When Ag6GeCrS8 [Pm, No. 6] is calculated with GGA-PBEsol, the volume of the conventional unit cell (Z = 1) is 337.9 Å³.
When CoMoTi6 [I4/mmm, No. 139] is calculated with r²SCAN, the conventional cell volume is 256.2 Å³ and the number of atoms in the cell is 16.
When rubidium hexafluorogermanate [P-3m1, No. 164] is calculated with GGA-PBE, the cell volume V (9 atoms) is 152.5 Å³.
When ZnPrLaCa [I4/mmm, No. 139] is calculated with PET-OMat-S (machine-learned potential), the cell volume (Z = 4) is 531.6 Å³.
When ordered Sn0.5Ge0.5S [Pmc2_1, No. 26] is calculated with HSE06, the unit cell volume is 186.3 Å³, the number of atoms in the cell is 8 and the volume per atom is 23.29 Å³.
When Cu2AgCo [P6/mmm, No. 191] is calculated with r²SCAN, the volume of the conventional unit cell (Z = 3) is 191.3 Å³.
We ran r2SCAN+SOC on AlGa2BP4 [P3m1, No. 156] and found that its cell volume (8 atoms) is 145.6 Å³.
We ran r²SCAN on GaMgY [P-62m, No. 189] and found that its cell volume (9 atoms) is 202.4 Å³.